Task: estimate the SG4 result for RuNbO4 (space group P-421m).
Answer: volume of the unit cell 131.1 Å³, number of atoms in the cell 12 and volume per atom 10.92 Å³

Q: What does r2SCAN give for FeCo6Ge (space group P-6m2, no. 187)?
A: The volume of the unit cell (Z = 1) is 89.20 Å³ and the volume per atom is 11.15 Å³.

Q: What does LDA give for ordered ScIn0.5Ga0.5O3 (space group R3, no. 146)?
A: The unit cell volume (hexagonal axes, 30 atoms) is 332.0 Å³.

Task: estimate the PBEsol result for CdI2-type stannic selenide.
Answer: cell volume (Z = 1) 77.67 Å³

Task: estimate the LDA result for Si (elemental silicon).
Answer: unit-cell volume 156.5 Å³ and number of atoms in the cell 8

Q: What does r2SCAN give for BaNbS3 (space group Pm-3m, no. 221)?
A: The conventional cell volume (Z = 1) is 116.1 Å³.

Task: estimate the MACE-MPA-0 (machine-learned potential) result for ScRuNiIn (space group F-43m, no. 216).
Answer: volume of the conventional unit cell 258.4 Å³ and number of formula units Z 4

Task: estimate the PBE result for YSc2N3 (space group C2/m, no. 12).
Answer: unit cell volume 301.6 Å³ and number of formula units Z 4

Task: estimate the HSE06 result for Zr2N2O (space group C2/m, no. 12).
Answer: volume of the unit cell 291.7 Å³ and number of atoms in the cell 20

Q: What does optB88-vdW give for ScPt2Ag (space group P4/mmm, no. 123)?
A: The cell volume is 68.83 Å³ and the number of atoms in the cell is 4.

Task: estimate the r2SCAN result for KLiSe6At2 (space group R3).
Answer: unit cell volume (hexagonal axes, 30 atoms) 1130 Å³

Task: estimate the N12 result for Hf2O (space group Pnnm, no. 58).
Answer: unit cell volume 88.79 Å³, number of formula units Z 2 and volume per atom 14.80 Å³

Q: What does SevenNet-0 (machine-learned potential) give for CsMgCl3 (caesium magnesium chloride) (space group R-3m, no. 166)?
A: The unit cell volume (hexagonal axes, 45 atoms) is 1297 Å³.

Task: estimate the r2SCAN result for W4MoCr (space group P4/mmm).
Answer: volume of the unit cell 90.96 Å³, number of formula units Z 1 and volume per atom 15.16 Å³

Task: estimate the r2SCAN+U result for Cu3FeSc3RhO9 (space group P3m1, no. 156).
Answer: unit cell volume 207.1 Å³ and number of formula units Z 1

Q: What does r2SCAN give for LaCo2 (space group R3m)?
A: The cell volume (hexagonal axes) is 301.3 Å³ and the number of formula units Z is 6.

Task: estimate the PBEsol result for LaTi2Ge4 (space group I4/mmm, no. 139).
Answer: volume of the conventional unit cell (14 atoms) 253.7 Å³

Task: estimate the r2SCAN result for Al2TiN4H2 (space group R-3m, no. 166).
Answer: unit cell volume (hexagonal axes, Z = 3) 260.6 Å³ and volume per atom 9.650 Å³

Q: What does PET-OMat-S (machine-learned potential) give for In (indium metal) (space group R-3m, no. 166)?
A: The volume of the conventional unit cell (hexagonal axes, 36 atoms) is 1245 Å³ and the volume per atom is 34.59 Å³.

Q: What does r2SCAN give for ZrNiB4 (space group Cmmm, no. 65)?
A: The conventional cell volume is 212.7 Å³, the number of atoms in the cell is 24 and the volume per atom is 8.863 Å³.

Q: What does r2SCAN+rVV10 give for CeRu2OsB2 (space group Cmmm, no. 65)?
A: The unit cell volume (Z = 2) is 157.7 Å³.

Q: What does SOGGA give for ScHfAg4 (space group P4/mmm)?
A: The cell volume V is 106.5 Å³ and the number of atoms in the cell is 6.

Q: What does PET-OMat-S (machine-learned potential) give for wurtzite InP (space group P63mc)?
A: The unit cell volume is 105.8 Å³ and the number of atoms in the cell is 4.

Q: What does r2SCAN give for IrZn (space group P-6m2)?
A: The cell volume (2 atoms) is 27.66 Å³ and the volume per atom is 13.83 Å³.

Q: What does HSE06 give for Y8C2BiSb3 (space group Amm2, no. 38)?
A: The volume of the unit cell is 721.2 Å³, the number of atoms in the cell is 28 and the volume per atom is 25.76 Å³.

Task: estimate the r2SCAN+D4 result for BiScTe3 (space group R3m, no. 160).
Answer: cell volume V (hexagonal axes, Z = 3) 488.1 Å³

Q: What does PBEsol give for NiCu (space group P4/nmm, no. 129)?
A: The unit cell volume (Z = 2) is 43.27 Å³.

Q: What does r2SCAN give for CSn3 (space group Pmmn, no. 59)?
A: The conventional cell volume is 198.4 Å³ and the number of formula units Z is 2.

Task: estimate the LDA result for 2H-tantalum disulphide (space group P63/mmc, no. 194).
Answer: conventional cell volume 107.3 Å³ and number of formula units Z 2

Q: What does r2SCAN+D3(BJ) give for Bi4As2Se3 (space group P-3m1, no. 164)?
A: The cell volume is 251.3 Å³ and the number of atoms in the cell is 9.

Task: estimate the HSE06 result for Fe3Ni3Sb2As (space group P-6, no. 174) (remark: not the ground state).
Answer: unit cell volume (Z = 1) 137.0 Å³ and volume per atom 15.22 Å³

Q: What does PET-OMAD-S (machine-learned potential) give for zinc-blende BeSe (space group F-43m)?
A: The unit-cell volume (8 atoms) is 135.1 Å³.